r2SCAN meta-GGA predicts that CoGeS (space group #14) has an average electron effective mass of 2.30 mₑ. mBEEF predicts that Cs₂TlVSe₄ (space group #121) has an average electron effective mass of 1.73 mₑ. DFT-LDA gives Ba₂CaSe₃ (space group #164) an average electron effective mass of 0.37 mₑ. r2SCAN meta-GGA predicts that Rb₂NaPuO₄ (space group #10) has an average electron effective mass of 22.00 mₑ. MS1 predicts that Y₂CS (space group #160) has an average electron effective mass of 0.30 mₑ. r2SCAN meta-GGA predicts that Ti₃Pd₄As₄ (space group #121) has an average electron effective mass of 1.00 mₑ. r2SCAN meta-GGA predicts that MgGa2S4 (space group I-42m) has an average electron effective mass of 0.26 mₑ. r2SCAN meta-GGA gives triclinic CuWO4 (space group P-1) an average electron effective mass of 6.90 mₑ. r2SCAN+U gives Cr₂O₅ (dichromium pentoxide) (space group #19) an average electron effective mass of 6.20 mₑ. r2SCAN meta-GGA gives Ag₃(AsF₆)Cl₂ (space group #12) an average electron effective mass of 0.51 mₑ. r2SCAN+rVV10 predicts that Na2BaSnTe4 (space group I-42m) has an average electron effective mass of 0.37 mₑ. r2SCAN+rVV10 predicts that HgAlTeI (space group #156) has an average electron effective mass of 0.32 mₑ. r2SCAN+rVV10 predicts that C₂H₄N₈O₂Zn (space group #15) has an average electron effective mass of 5.00 mₑ. GGA-PBEsol gives weberite-type La₃TaO₇ (remark: doubtful) an average electron effective mass of 1.58 mₑ. r2SCAN+U predicts that LiAc₄Ti₃O₁₂ (space group #2) has an average electron effective mass of 2.60 mₑ. r2SCAN meta-GGA gives NaCr₂CmO₈ (space group #119) an average electron effective mass of 1.30 mₑ. r2SCAN+rVV10 predicts that Pb6MoO6(BO3)2 (space group Cmcm) has an average electron effective mass of 0.86 mₑ. r2SCAN meta-GGA gives Ba₂OTe (space group #129) an average electron effective mass of 0.39 mₑ. r2SCAN+D3(BJ) predicts that Hf3ZrS8 (space group R-3m) (+3.6% uniaxial strain along [1-100]) has an average electron effective mass of 0.49 mₑ. r2SCAN+rVV10 predicts that RbTlIn₂Br₈ (space group #82) has an average electron effective mass of 0.98 mₑ. HSE06+D3 gives C₂H₈FN₄O₄P (space group #9) an average electron effective mass of 3.20 mₑ. r2SCAN+rVV10 gives ScUCl₆ (space group #12) an average electron effective mass of 2.70 mₑ. HISS gives Zn₄Cd₂Te₅Se (space group #8) an average electron effective mass of 0.14 mₑ. r2SCAN+rVV10 gives SrLaAgS3 (space group C2/m) an average electron effective mass of 0.49 mₑ.